Simulation summary

GGA-PBE run on Pb₂SeTe [R3̄m] finished: cell volume (hexagonal axes) = 395.7 Å³, number of atoms in the cell = 12, volume per atom = 32.97 Å³
PET-MAD-S 1.6 (machine-learned potential) run on ScPdP [Pnma] finished: cell volume = 191.0 Å³, number of atoms in the cell = 12